With r2SCAN meta-GGA, we obtain for Y2Rh3PdGa4 (P-4m2) a spectral position of the reflectivity minimum of 570 nm and a reflectance at the dip minimum of 50 %.
With r2SCAN meta-GGA, we obtain for tetragonal CaNi₂P₂ (I4/mmm) a spectral position of the reflectivity minimum of 540 nm and a reflectance at the dip minimum of 38 %.
With r2SCAN meta-GGA, we obtain for trigonal SrCaCu₂Ge₂ (P3̄m1) a spectral position of the reflectivity minimum of 670 nm and a reflectance at the dip minimum of 53 %.
With r2SCAN meta-GGA, we obtain for rhombohedral Sr₂Ag₆Al₃ (R3̄c) a spectral position of the reflectivity minimum of 450 nm and a reflectance at the dip minimum of 51 %.
Calculations on LaAgZnIn (F-43m) with r2SCAN meta-GGA yield a spectral position of the reflectivity minimum of 410 nm and a reflectance at the dip minimum of 45 %.
Calculations on orthorhombic HfPSe (Immm) with r2SCAN meta-GGA yield a spectral position of the reflectivity minimum of 740 nm and a reflectance at the dip minimum of 32 %.
With r2SCAN meta-GGA, we obtain for cubic NiZnP (F4̄3m) a spectral position of the reflectivity minimum of 690 nm and a reflectance at the dip minimum of 13 %.
Calculations on orthorhombic Mg₂Hg (Pnma) with r2SCAN meta-GGA yield a spectral position of the reflectivity minimum of 720 nm and a reflectance at the dip minimum of 75 %.